Computed values

Sc$_{4}$Ni$_{2}$Pd (R$\bar{3}$m) was studied in r2SCAN meta-GGA, where its elastic stiffness constant C$_{11}$ equals 139 GPa, its elastic stiffness constant C$_{12}$ equals 75.2 GPa, its elastic stiffness constant C$_{13}$ equals 71.3 GPa, its elastic stiffness constant C$_{33}$ equals 130 GPa, its elastic stiffness constant C$_{44}$ equals 52.6 GPa and its elastic stiffness constant C$_{14}$ equals 15.8 GPa.
FeNi$_{4}$Ir$_{2}$ (C2/m) was studied in r2SCAN meta-GGA, where its elastic stiffness constant C$_{11}$ equals 370 GPa, its elastic stiffness constant C$_{12}$ equals 199 GPa, its elastic stiffness constant C$_{13}$ equals 140 GPa, its elastic stiffness constant C$_{22}$ equals 326 GPa, its elastic stiffness constant C$_{23}$ equals 191 GPa and its elastic stiffness constant C$_{33}$ equals 371 GPa.
Hg2OI (C2/c) was studied in r²SCAN+rVV10, where its elastic stiffness constant C$_{44}$ equals 5.9 GPa, its elastic stiffness constant C$_{55}$ equals 5.4 GPa, its elastic stiffness constant C$_{66}$ equals 6.6 GPa, its elastic stiffness constant C$_{15}$ equals 5.7 GPa, its elastic stiffness constant C$_{25}$ equals 2.1 GPa and its elastic stiffness constant C$_{35}$ equals 0.7 GPa.
Within r²SCAN+rVV10, ordered CdSe$_{0.2}$S$_{0.8}$ (R3m) is found to have an elastic stiffness constant C$_{11}$ of 87.7 GPa, an elastic stiffness constant C$_{12}$ of 50.1 GPa, an elastic stiffness constant C$_{13}$ of 44.9 GPa, an elastic stiffness constant C$_{33}$ of 93.4 GPa, an elastic stiffness constant C$_{44}$ of 13.4 GPa and an elastic stiffness constant C$_{14}$ of -7.3 GPa.
Ba$_{2}$InGa$_{2}$As$_{4}$ (C2/m) was studied in r²SCAN+rVV10, where its elastic stiffness constant C$_{46}$ equals 8.8 GPa.
Sc$_{3}$Si$_{5}$ (Fdd2) was studied in r2SCAN meta-GGA, where its elastic stiffness constant C$_{44}$ equals 74.5 GPa, its elastic stiffness constant C$_{55}$ equals 76.1 GPa and its elastic stiffness constant C$_{66}$ equals 51.8 GPa.
SrMg$_{2}$Ga$_{6}$ (Immm) was studied in r2SCAN meta-GGA, where its elastic stiffness constant C$_{11}$ equals 97.8 GPa, its elastic stiffness constant C$_{12}$ equals 22.7 GPa, its elastic stiffness constant C$_{13}$ equals 27.9 GPa, its elastic stiffness constant C$_{22}$ equals 101 GPa, its elastic stiffness constant C$_{23}$ equals 28.3 GPa and its elastic stiffness constant C$_{33}$ equals 144 GPa.
Within r2SCAN meta-GGA, HfTi5Fe6 (Cmmm) is found to have an elastic stiffness constant C$_{44}$ of 89.6 GPa, an elastic stiffness constant C$_{55}$ of 89.8 GPa and an elastic stiffness constant C$_{66}$ of 156 GPa.
Er$_{5}$Ni$_{2}$In$_{4}$ (Pbam) was studied in r2SCAN meta-GGA, where its elastic stiffness constant C$_{11}$ equals 121 GPa, its elastic stiffness constant C$_{12}$ equals 46.1 GPa, its elastic stiffness constant C$_{13}$ equals 60.8 GPa, its elastic stiffness constant C$_{22}$ equals 141 GPa, its elastic stiffness constant C$_{23}$ equals 53.6 GPa and its elastic stiffness constant C$_{33}$ equals 102 GPa.
Ca$_{3}$La$_{3}$Si$_{4}$ (Amm2) was studied in r2SCAN meta-GGA, where its elastic stiffness constant C$_{11}$ equals 99.1 GPa, its elastic stiffness constant C$_{12}$ equals 34.2 GPa, its elastic stiffness constant C$_{13}$ equals 27.3 GPa, its elastic stiffness constant C$_{22}$ equals 123 GPa, its elastic stiffness constant C$_{23}$ equals 17.9 GPa and its elastic stiffness constant C$_{33}$ equals 109 GPa.
Mg$_{2}$Ag$_{3}$ (Fdd2) was studied in r2SCAN meta-GGA, where its elastic stiffness constant C$_{44}$ equals 38.8 GPa, its elastic stiffness constant C$_{55}$ equals 30.6 GPa and its elastic stiffness constant C$_{66}$ equals 14.0 GPa.
Within r2SCAN meta-GGA, LaHfRh (P4/nmm) is found to have an elastic stiffness constant C$_{11}$ of 132 GPa, an elastic stiffness constant C$_{12}$ of 71.7 GPa, an elastic stiffness constant C$_{13}$ of 71.7 GPa, an elastic stiffness constant C$_{33}$ of 122 GPa, an elastic stiffness constant C$_{44}$ of 11.4 GPa and an elastic stiffness constant C$_{66}$ of 36.4 GPa.
GaS$_{2}$ (P$\bar{1}$) was studied in r²SCAN+rVV10, where its elastic stiffness constant C$_{24}$ equals -1.7 GPa, its elastic stiffness constant C$_{25}$ equals -0.5 GPa, its elastic stiffness constant C$_{26}$ equals 2.9 GPa, its elastic stiffness constant C$_{34}$ equals -11.7 GPa, its elastic stiffness constant C$_{35}$ equals 13.4 GPa and its elastic stiffness constant C$_{36}$ equals -5.5 GPa.
La$_{4}$YS$_{5}$ (I4/m) was studied in r2SCAN meta-GGA, where its elastic stiffness constant C$_{11}$ equals 184 GPa, its elastic stiffness constant C$_{12}$ equals 50.4 GPa, its elastic stiffness constant C$_{13}$ equals 27.1 GPa, its elastic stiffness constant C$_{33}$ equals 202 GPa, its elastic stiffness constant C$_{44}$ equals 23.7 GPa and its elastic stiffness constant C$_{66}$ equals 47.9 GPa.
Within r2SCAN meta-GGA, In$_{3}$SnO$_{6}$ (R$\bar{3}$) is found to have an elastic stiffness constant C$_{11}$ of 231 GPa, an elastic stiffness constant C$_{12}$ of 112 GPa, an elastic stiffness constant C$_{13}$ of 121 GPa, an elastic stiffness constant C$_{33}$ of 196 GPa, an elastic stiffness constant C$_{44}$ of 52.8 GPa and an elastic stiffness constant C$_{14}$ of -5.7 GPa.
YNiIr (Imma) was studied in r2SCAN meta-GGA, where its elastic stiffness constant C$_{44}$ equals 75.5 GPa, its elastic stiffness constant C$_{55}$ equals 79.7 GPa and its elastic stiffness constant C$_{66}$ equals 52.1 GPa.
Within r2SCAN meta-GGA, SrMgRh$_{2}$Ga$_{2}$ (P$\bar{3}$m1) is found to have an elastic stiffness constant C$_{11}$ of 162 GPa, an elastic stiffness constant C$_{12}$ of 68.2 GPa, an elastic stiffness constant C$_{13}$ of 39.9 GPa, an elastic stiffness constant C$_{33}$ of 106 GPa, an elastic stiffness constant C$_{44}$ of 37.4 GPa and an elastic stiffness constant C$_{14}$ of 15.0 GPa.
Within r2SCAN meta-GGA, Cu$_{2}$ZrTeSe$_{2}$ (C2/m) is found to have an elastic stiffness constant C$_{44}$ of 18.3 GPa, an elastic stiffness constant C$_{55}$ of 19.0 GPa, an elastic stiffness constant C$_{66}$ of 20.2 GPa, an elastic stiffness constant C$_{15}$ of 14.6 GPa, an elastic stiffness constant C$_{25}$ of 6.0 GPa and an elastic stiffness constant C$_{35}$ of 6.6 GPa.
Ca2Ag3Au (Cm) was studied in r2SCAN meta-GGA, where its elastic stiffness constant C$_{44}$ equals 19.8 GPa, its elastic stiffness constant C$_{55}$ equals 24.2 GPa, its elastic stiffness constant C$_{66}$ equals 16.9 GPa, its elastic stiffness constant C$_{15}$ equals 6.4 GPa, its elastic stiffness constant C$_{25}$ equals 18.9 GPa and its elastic stiffness constant C$_{35}$ equals 1.5 GPa.
quaternary Heusler MnFeNiGa was studied in r2SCAN meta-GGA, where its elastic stiffness constant C$_{11}$ equals 165 GPa, its elastic stiffness constant C$_{12}$ equals 123 GPa and its elastic stiffness constant C$_{44}$ equals 127 GPa.
monoclinic disilver telluride was studied in r2SCAN meta-GGA, where its elastic stiffness constant C$_{46}$ equals -0.5 GPa.
Within r²SCAN+rVV10, C$_{10}$H$_{4}$N$_{2}$S$_{6}$ (P$\bar{1}$) is found to have an elastic stiffness constant C$_{44}$ of 9.9 GPa, an elastic stiffness constant C$_{55}$ of 15.0 GPa, an elastic stiffness constant C$_{66}$ of 4.4 GPa, an elastic stiffness constant C$_{14}$ of -0.5 GPa, an elastic stiffness constant C$_{15}$ of 2.1 GPa and an elastic stiffness constant C$_{16}$ of -1.5 GPa.
NbMoAs$_{4}$ (Cm) was studied in r2SCAN meta-GGA, where its elastic stiffness constant C$_{44}$ equals 106 GPa, its elastic stiffness constant C$_{55}$ equals 93.4 GPa, its elastic stiffness constant C$_{66}$ equals 86.3 GPa, its elastic stiffness constant C$_{15}$ equals -4.9 GPa, its elastic stiffness constant C$_{25}$ equals 4.5 GPa and its elastic stiffness constant C$_{35}$ equals 1.3 GPa.
Sc$_{3}$GaS$_{6}$ (Cmc2$_{1}$) was studied in r2SCAN meta-GGA, where its elastic stiffness constant C$_{44}$ equals 26.4 GPa, its elastic stiffness constant C$_{55}$ equals 31.7 GPa and its elastic stiffness constant C$_{66}$ equals 22.3 GPa.
C4H8F2O6Pb2S2 (C2/c) was studied in r²SCAN+rVV10, where its elastic stiffness constant C$_{44}$ equals 13.2 GPa, its elastic stiffness constant C$_{55}$ equals 9.8 GPa, its elastic stiffness constant C$_{66}$ equals 17.0 GPa, its elastic stiffness constant C$_{15}$ equals 11.6 GPa, its elastic stiffness constant C$_{25}$ equals 6.0 GPa and its elastic stiffness constant C$_{35}$ equals 2.7 GPa.
Within r²SCAN+U, Ba$_{4}$Y$_{2}$Fe$_{2}$O$_{11}$ (Pmc2$_{1}$) is found to have an elastic stiffness constant C$_{44}$ of 53.2 GPa, an elastic stiffness constant C$_{55}$ of 52.8 GPa and an elastic stiffness constant C$_{66}$ of 48.6 GPa.
Within r2SCAN meta-GGA, V8CN2 (C2/m) is found to have an elastic stiffness constant C$_{46}$ of 16.3 GPa.
Ba$_{2}$In$_{2}$Ge (C2/m) was studied in r2SCAN meta-GGA, where its elastic stiffness constant C$_{11}$ equals 52.7 GPa, its elastic stiffness constant C$_{12}$ equals 20.9 GPa, its elastic stiffness constant C$_{13}$ equals 21.6 GPa, its elastic stiffness constant C$_{22}$ equals 60.6 GPa, its elastic stiffness constant C$_{23}$ equals 18.8 GPa and its elastic stiffness constant C$_{33}$ equals 54.5 GPa.
Hf$_{2}$SbSe$_{2}$ (R$\bar{3}$m) was studied in r²SCAN+rVV10, where its elastic stiffness constant C$_{11}$ equals 115 GPa, its elastic stiffness constant C$_{12}$ equals 30.3 GPa, its elastic stiffness constant C$_{13}$ equals 20.0 GPa, its elastic stiffness constant C$_{33}$ equals 52.6 GPa, its elastic stiffness constant C$_{44}$ equals 14.2 GPa and its elastic stiffness constant C$_{14}$ equals -6.2 GPa.
Ni$_{3}$Cu (C2/m) was studied in r2SCAN meta-GGA, where its elastic stiffness constant C$_{46}$ equals 31.5 GPa.
Within r2SCAN meta-GGA, Zr$_{2}$V$_{3}$Ir (R$\bar{3}$m) is found to have an elastic stiffness constant C$_{11}$ of 271 GPa, an elastic stiffness constant C$_{12}$ of 127 GPa, an elastic stiffness constant C$_{13}$ of 148 GPa, an elastic stiffness constant C$_{33}$ of 308 GPa, an elastic stiffness constant C$_{44}$ of 84.0 GPa and an elastic stiffness constant C$_{14}$ of 12.9 GPa.
Within r2SCAN meta-GGA, K$_{2}$UTeO$_{7}$ (P2$_{1}$/c) is found to have an elastic stiffness constant C$_{11}$ of 91.8 GPa, an elastic stiffness constant C$_{12}$ of 53.7 GPa, an elastic stiffness constant C$_{13}$ of 40.3 GPa, an elastic stiffness constant C$_{22}$ of 97.5 GPa, an elastic stiffness constant C$_{23}$ of 54.1 GPa and an elastic stiffness constant C$_{33}$ of 113 GPa.